Nb2 O11 Sr1 V2 (space group #8), free holes
functional: HSE06 + spin-orbit coupling
thermopower at 300 K for a doping level of 1e+18 cm⁻³: 650 uV/K
thermopower at 300 K for a doping level of 1e+19 cm⁻³: 452 uV/K
thermopower at 300 K for a doping level of 1e+20 cm⁻³: 257 uV/K
thermopower at 300 K for a doping level of 1e+21 cm⁻³: 103 uV/K

As2 Rb2 Si1 (space group #72), free carriers (electrons)
functional: r²SCAN + spin-orbit coupling
thermopower at 300 K for a doping level of 1e+18 cm⁻³: -546 uV/K
thermopower at 300 K for a doping level of 1e+19 cm⁻³: -350 uV/K
thermopower at 300 K for a doping level of 1e+20 cm⁻³: -170 uV/K
thermopower at 300 K for a doping level of 1e+21 cm⁻³: -79 uV/K

ordered MgSe<sub>0.2</sub>S<sub>0.8</sub> (space group #139), free holes
functional: r²SCAN + spin-orbit coupling
thermopower at 300 K for a doping level of 1e+18 cm⁻³: 588 uV/K
thermopower at 300 K for a doping level of 1e+19 cm⁻³: 392 uV/K
thermopower at 300 K for a doping level of 1e+20 cm⁻³: 210 uV/K
thermopower at 300 K for a doping level of 1e+21 cm⁻³: 79 uV/K

Sc2O2S (space group P63/mmc), electrons
functional: HSE06 + spin-orbit coupling
thermopower at 300 K for a doping level of 1e+18 cm⁻³: -518 uV/K
thermopower at 300 K for a doping level of 1e+19 cm⁻³: -322 uV/K
thermopower at 300 K for a doping level of 1e+20 cm⁻³: -141 uV/K
thermopower at 300 K for a doping level of 1e+21 cm⁻³: -36 uV/K

Bi2 O3 (space group #114), free carriers (electrons)
functional: r²SCAN + spin-orbit coupling
thermopower at 300 K for a doping level of 1e+18 cm⁻³: -370 uV/K
thermopower at 300 K for a doping level of 1e+19 cm⁻³: -181 uV/K
thermopower at 300 K for a doping level of 1e+20 cm⁻³: -54 uV/K

Cu1 In1 S1 Se2 Zr1 (space group #63), free carriers (electrons)
functional: r²SCAN + spin-orbit coupling
remark: The undoped crystal's own electrons and holes change the coefficient by 10 μV/K or more up to 10¹⁹ per cm³ at 600 K and up to 10¹⁹ at 900 K, and the second set's often at heavier doping and lower temperature too. Those values hang on the gap, and on giving electrons and holes the same relaxation time. r2SCAN usually makes a gap too narrow. HSE06 gives these bands a gap of 0.79 eV
thermopower at 300 K for a doping level of 1e+18 cm⁻³: -514 uV/K
thermopower at 300 K for a doping level of 1e+19 cm⁻³: -328 uV/K
thermopower at 300 K for a doping level of 1e+20 cm⁻³: -185 uV/K
thermopower at 300 K for a doping level of 1e+21 cm⁻³: -42 uV/K

BaMg2P2 (space group P-3m1), electrons
functional: r²SCAN + spin-orbit coupling
thermopower at 300 K for a doping level of 1e+18 cm⁻³: -527 uV/K
thermopower at 300 K for a doping level of 1e+19 cm⁻³: -330 uV/K
thermopower at 300 K for a doping level of 1e+20 cm⁻³: -150 uV/K
thermopower at 300 K for a doping level of 1e+21 cm⁻³: -43 uV/K

O7 Rh1 Sb1 Y2 (space group #74), free carriers (electrons)
functional: HSE06 + spin-orbit coupling
thermopower at 300 K for a doping level of 1e+18 cm⁻³: -446 uV/K
thermopower at 300 K for a doping level of 1e+19 cm⁻³: -252 uV/K
thermopower at 300 K for a doping level of 1e+20 cm⁻³: -97 uV/K
thermopower at 300 K for a doping level of 1e+21 cm⁻³: -43 uV/K

Ag2 Mg1 O4 (space group #88), free carriers (electrons)
functional: r²SCAN + spin-orbit coupling
remark: The undoped crystal's own electrons and holes change the coefficient by 10 μV/K or more up to 10¹⁸ per cm³ at 900 K, and the second set's often at heavier doping and lower temperature too. Those values hang on the gap, and on giving electrons and holes the same relaxation time. r2SCAN usually makes a gap too narrow
thermopower at 300 K for a doping level of 1e+18 cm⁻³: -584 uV/K
thermopower at 300 K for a doping level of 1e+19 cm⁻³: -387 uV/K
thermopower at 300 K for a doping level of 1e+20 cm⁻³: -198 uV/K
thermopower at 300 K for a doping level of 1e+21 cm⁻³: -68 uV/K

K2Al2O3F2 (space group C2/m), holes
functional: r²SCAN + spin-orbit coupling
thermopower at 300 K for a doping level of 1e+18 cm⁻³: 677 uV/K
thermopower at 300 K for a doping level of 1e+19 cm⁻³: 478 uV/K
thermopower at 300 K for a doping level of 1e+20 cm⁻³: 281 uV/K
thermopower at 300 K for a doping level of 1e+21 cm⁻³: 92 uV/K

Ag1 In1 S4 Zr1 (space group #74), free holes
functional: HSE06 + spin-orbit coupling
thermopower at 300 K for a doping level of 1e+18 cm⁻³: 600 uV/K
thermopower at 300 K for a doping level of 1e+19 cm⁻³: 407 uV/K
thermopower at 300 K for a doping level of 1e+20 cm⁻³: 240 uV/K
thermopower at 300 K for a doping level of 1e+21 cm⁻³: 96 uV/K

Bi3O4F (space group R-3m), electrons
functional: HSE06 + spin-orbit coupling
thermopower at 300 K for a doping level of 1e+18 cm⁻³: -646 uV/K
thermopower at 300 K for a doping level of 1e+19 cm⁻³: -448 uV/K
thermopower at 300 K for a doping level of 1e+20 cm⁻³: -253 uV/K
thermopower at 300 K for a doping level of 1e+21 cm⁻³: -87 uV/K